DFT results

tetragonal TiNbZn6 in P4/mmm by PET-OMat-S (machine-learned potential) => elastic stiffness constant C44 84.90 GPa, VRH Poisson's ratio 0.289, polycrystalline longitudinal sound velocity 5.136 km s⁻¹, polycrystalline shear wave velocity 2.800 km s⁻¹, elastic Debye temperature θD 375.4 K